Ta₄CoSi [I422] by HSE03+SOC → cell volume (12 atoms) 188.0 Å³
IBr (iodine(I) bromide) [Cmcm] by HSE06+D3 → cell volume (Z = 4) 285.5 Å³
La₂Sn₃SiSb₂ [Fmmm] by PBEsol → cell volume (32 atoms) 817.1 Å³
bromellite (beryllium monoxide) by r2SCAN → cell volume (Z = 2) 27.96 Å³
CaFe₂Si₂ [Fmmm] by LDA → cell volume (20 atoms) 290.0 Å³, volume per atom 14.50 Å³
spinel MgGa2O4 [Fd-3m] by r²SCAN+D3(BJ)-ATM → cell volume (56 atoms) 576.5 Å³, volume per atom 10.29 Å³
TaCuAu [P6̄m2] by r2SCAN → cell volume 46.05 Å³, number of formula units Z 1
ω-titanium by PBE+rVV10L → cell volume (3 atoms) 50.82 Å³
ZnSnPAs [R3m] by r²SCAN+D3(BJ)-ATM → cell volume (hexagonal axes, 12 atoms) 283.7 Å³, volume per atom 23.64 Å³
TaW4Pt7 [C2] by r2SCAN → cell volume (24 atoms) 370.8 Å³, volume per atom 15.45 Å³
HfTi₃V₆Mo₄ [Cm] by r2SCAN → cell volume 423.3 Å³, number of formula units Z 2, volume per atom 15.12 Å³
Zr₂TiGaC [Cmcm] by r²SCAN+D3(BJ)-ATM → cell volume (Z = 4) 330.3 Å³, volume per atom 16.51 Å³
Heusler Fe₂TiSn [Fm3̄m] by r2SCAN → cell volume (16 atoms) 230.7 Å³
Li₂B₃ON₃ [Pm] by r2SCAN → cell volume 74.43 Å³, number of formula units Z 1, volume per atom 8.270 Å³
As2S2Te [R3m] by r²SCAN+D3(BJ) → cell volume (hexagonal axes) 338.1 Å³, number of atoms in the cell 15, volume per atom 22.54 Å³
ZrTiTe4Br4 [C2] by r²SCAN+D3(BJ) → cell volume 598.1 Å³, number of formula units Z 2
Y2HfInN [P4/mmm] by SevenNet-0 (machine-learned potential) → cell volume 104.5 Å³, number of atoms in the cell 5, volume per atom 20.90 Å³
MgCo [P4/mmm] by HSEsol → cell volume 30.04 Å³, number of formula units Z 1, volume per atom 15.02 Å³
Cs3NaTh2Se6 [C2/m] by r²SCAN+rVV10 → cell volume 827.0 Å³, number of formula units Z 2
Ag7Zn3 [C2/m] by PBEsol → cell volume (Z = 2) 316.9 Å³, volume per atom 15.84 Å³
SnGe₂O₅ [P1̄] by r²SCAN+rVV10 → cell volume (Z = 4) 389.4 Å³
Cu3Au-type NiPt₃ by r2SCAN → cell volume (4 atoms) 57.29 Å³, volume per atom 14.32 Å³
TbMgAg [P6̄2m] by r2SCAN → cell volume (Z = 3) 211.0 Å³
MgGePCl₃ [Pm] by r²SCAN+rVV10 → cell volume 294.8 Å³, number of atoms in the cell 12, volume per atom 24.57 Å³